{"formula": "gamma-CuI", "sg": "F-43m", "xc": "HSE06+D3", "E_form [eV per atom]": -0.3, "measured": "formation enthalpy -67.8 kJ/mol (298.15 K)"}
{"formula": "Ru2MoGa", "sg": "Fm-3m", "xc": "r²SCAN", "E_form [eV per atom]": -0.2}